First-principles data

With r²SCAN, we obtain for KAsP2O8 (space group P-3) an EFG Vzz (K) of 2.52 ×10²¹ V/m², a quadrupole asymmetry parameter for potassium of 0.00, a magnitude of the K quadrupole coupling constant of 3.67 MHz, a highest NQR transition frequency for K of 1.84 MHz, an EFG Vzz (As) of 0.32 ×10²¹ V/m² and a quadrupole asymmetry parameter for arsenic of 0.00.
Calculations on Sr2ScAg3Sb4 (space group P-4m2) with r2SCAN+rVV10 yield an EFG Vzz (Sr) of 0.31 ×10²¹ V/m², a quadrupole asymmetry parameter for strontium of 0.70, a magnitude of the Sr quadrupole coupling constant of 2.27 MHz, a highest NQR transition frequency for Sr of 0.363 MHz, an EFG Vzz (Sc) of -0.34 ×10²¹ V/m² and a quadrupole asymmetry parameter for scandium of 0.00.
With r²SCAN, we obtain for powellite (CaMoO4) an EFG Vzz (Ca) of -1.24 ×10²¹ V/m², a quadrupole asymmetry parameter for calcium of 0.00, a magnitude of the Ca quadrupole coupling constant of 1.23 MHz, a highest NQR transition frequency for Ca of 0.263 MHz, an EFG Vzz (Mo) of 6.52 ×10²¹ V/m² and a quadrupole asymmetry parameter for molybdenum of 0.00.
With r²SCAN, we obtain for CuAu9In2 (space group P4/mmm) an EFG Vzz (Cu) of 0.50 ×10²¹ V/m², a quadrupole asymmetry parameter for copper of 0.00, a magnitude of the Cu quadrupole coupling constant of 2.64 MHz, a highest NQR transition frequency for Cu of 1.32 MHz, an EFG Vzz (In) of 0.34 ×10²¹ V/m² and a quadrupole asymmetry parameter for indium of 0.00.
Calculations on Ba4RhCuZn2 (space group P-6m2) with r2SCAN+rVV10 yield an EFG Vzz (Rh) of 6.87 ×10²¹ V/m², a quadrupole asymmetry parameter for rhodium of 0.00, an EFG Vzz (Cu) of 4.73 ×10²¹ V/m², a quadrupole asymmetry parameter for copper of 0.00, a magnitude of the Cu quadrupole coupling constant of 25.2 MHz and a highest NQR transition frequency for Cu of 12.6 MHz.
With r²SCAN, we obtain for GdYB8 (space group Cmmm) an EFG Vzz (Gd) of -4.51 ×10²¹ V/m², a quadrupole asymmetry parameter for gadolinium of 1, a magnitude of the Gd quadrupole coupling constant of 139 MHz, a highest NQR transition frequency for Gd of 79.9 MHz, an EFG Vzz (Y) of -2.21 ×10²¹ V/m² and a quadrupole asymmetry parameter for yttrium of 0.69.
With r²SCAN, we obtain for Y10In3Sn3 (space group P-62m) an EFG Vzz (In) of 13.7 ×10²¹ V/m², a quadrupole asymmetry parameter for indium of 0.10, a magnitude of the In quadrupole coupling constant of 255 MHz, a highest NQR transition frequency for In of 42.5 MHz, an EFG Vzz (Sn) of 12.0 ×10²¹ V/m² and a quadrupole asymmetry parameter for tin of 0.12.
With r2SCAN+rVV10, we obtain for Fr2CuAsS4 (space group P-1) an EFG Vzz (Cu) of 3.54 ×10²¹ V/m², a quadrupole asymmetry parameter for copper of 0.94, a magnitude of the Cu quadrupole coupling constant of 18.8 MHz, a highest NQR transition frequency for Cu of 10.7 MHz, an EFG Vzz (As) of 1.81 ×10²¹ V/m² and a quadrupole asymmetry parameter for arsenic of 0.65.
Calculations on CsNa2Li4B7O14 (space group P-1) with r²SCAN yield an EFG Vzz (Cs) of -7.35 ×10²¹ V/m², a quadrupole asymmetry parameter for cesium of 0.97, a magnitude of the Cs quadrupole coupling constant of 0.610 MHz and a highest NQR transition frequency for Cs of 0.117 MHz.
With r2SCAN+U, we obtain for Cs4MnF6 (space group R-3c) an EFG Vzz (Mn) of 0.146 ×10²¹ V/m², a quadrupole asymmetry parameter for manganese of 0.00, a magnitude of the Mn quadrupole coupling constant of 1.16 MHz, a highest NQR transition frequency for Mn of 0.349 MHz, an EFG Vzz (F) of 3.72 ×10²¹ V/m² and a quadrupole asymmetry parameter for fluorine of 0.16.
Calculations on Ni5Ga2Sn (space group I4/mmm) with r²SCAN yield an EFG Vzz (Ga) of -3.70 ×10²¹ V/m², a quadrupole asymmetry parameter for gallium of 0.00, a magnitude of the Ga quadrupole coupling constant of 15.3 MHz, a highest NQR transition frequency for Ga of 7.65 MHz, an EFG Vzz (Sn) of 2.11 ×10²¹ V/m² and a quadrupole asymmetry parameter for tin of 0.00.
With r²SCAN, we obtain for ordered MgSe0.75S0.25 (space group Pm-3m) an EFG Vzz (Se) of -0.28 ×10²¹ V/m², a quadrupole asymmetry parameter for selenium of 0.00 and an EFG Vzz (S) of 0.00 ×10²¹ V/m².